Simulation summary

Task: estimate the r²SCAN result for Ag8In4Ga (space group Pmm2).
Answer: formation energy per atom 0.0 eV/atom

Task: estimate the HSE result for Cd4BeTe5 (space group R3m).
Answer: formation energy per atom -0.5 eV/atom

Task: estimate the r²SCAN result for CoNiPt14 (space group Amm2).
Answer: formation energy per atom 0.0 eV/atom

Task: estimate the r²SCAN result for magnetite (Fe3O4) (space group Fd-3m).
Answer: formation energy per atom -1.6 eV/atom
Experimentally, Fe3O4 (Fd-3m) has a formation enthalpy of -1117 kJ/mol, or -1.654 eV/atom (cubic, 293 K).

Task: estimate the r2SCAN+U result for MgMnO2 (space group R-3m).
Answer: formation energy per atom -2.5 eV/atom

Task: estimate the DFT-LDA result for RuWCN (space group I4_1md) (remark: doubtful: it includes the strain energy of another functional's geometry).
Answer: formation energy per atom 0.2 eV/atom

Task: estimate the r²SCAN result for Ca2YRuO6 (space group Pc).
Answer: formation energy per atom -2.7 eV/atom

Q: What does r2SCAN+rVV10 give for LiSO3F (space group C2/m)?
A: The formation energy per atom is -2.0 eV/atom.

Task: estimate the r²SCAN result for TaNb12In3 (space group Pmmm).
Answer: formation energy per atom -0.1 eV/atom

Task: estimate the revPBE+D3 result for CuCd(SeO3)2 (space group P21/c).
Answer: formation energy per atom -0.7 eV/atom

Task: estimate the PET-OMAD-S (machine-learned potential) result for CdHgZnSe3 (space group Cm).
Answer: formation energy per atom -0.5 eV/atom

Task: estimate the r²SCAN result for KSbO2 (space group C2/c).
Answer: formation energy per atom -1.7 eV/atom

Task: estimate the r2SCAN+rVV10 result for C26H36N2O6P2 (space group P-1).
Answer: formation energy per atom -0.3 eV/atom

Q: What does r²SCAN give for La4Ni3Ag (space group Pmm2)?
A: The formation energy per atom is -0.2 eV/atom.

Task: estimate the HSE result for a two-dimensional crystal of TiMoSeTe3 (space group C2/m) (1-layer-thick film) (remark: doubtful: it includes the strain energy of another functional's geometry).
Answer: formation energy per atom -0.6 eV/atom

Q: What does r2SCAN+rVV10 give for AgGe2AsSe6 (space group C2/c)?
A: The formation energy per atom is -0.2 eV/atom.

Q: What does GGA-PBEsol give for MoNiAl (space group P-6m2)?
A: The formation energy per atom is -0.1 eV/atom.

Task: estimate the r²SCAN result for Mg6GaSn2 (space group Immm).
Answer: formation energy per atom -0.2 eV/atom

Q: What does PET-OMAD-S (machine-learned potential) give for Ti2IrRh5 (space group I4/mmm)?
A: The formation energy per atom is -0.7 eV/atom.

Task: estimate the r2SCAN+rVV10 result for Ra3Y4O9 (space group R32).
Answer: formation energy per atom -3.5 eV/atom

Q: What does DFT-LDA give for Ga4BP5 (space group R3m)?
A: The formation energy per atom is -0.3 eV/atom.

Task: estimate the r²SCAN result for K2MnH9 (space group P-62m).
Answer: formation energy per atom -0.2 eV/atom

Task: estimate the GGA-PBEsol result for Cr5Al (space group Cmmm) (remark: doubtful).
Answer: formation energy per atom 0.0 eV/atom

Task: estimate the r²SCAN result for La2In (space group Cmcm).
Answer: formation energy per atom -0.4 eV/atom